According to MACE-MPA-0 (machine-learned potential), hexagonal GaTi2 (space group #194) (-4.5% (0001) biaxial strain) has an energy relative to the unstrained cell of 76.31 meV/atom and a mean in-plane stress, positive in tension of -18.06 GPa.

According to rigid-ion Morse (force field), Al2MgO4 spinel (space group #227) (-3% strain along the [001] axis, no transverse cell relaxation) has an energy relative to the unstrained cell of 7.209 meV/atom and a uniaxial stress, positive in tension of -8.325 GPa.

At the PET-OMat-S (machine-learned potential) level, tetragonal ordered Si0.5Ge0.25Sn0.25 (space group #115) (-1.5% (001) biaxial strain) shows an energy relative to the unstrained cell of 3.760 meV/atom and a mean in-plane stress, positive in tension of -1.652 GPa.

At the rigid-ion Morse (force field) level, γ-GeMg2O4 (+2.25% (001) biaxial strain) shows an energy relative to the unstrained cell of 7.838 meV/atom and a mean in-plane stress, positive in tension of 5.176 GPa.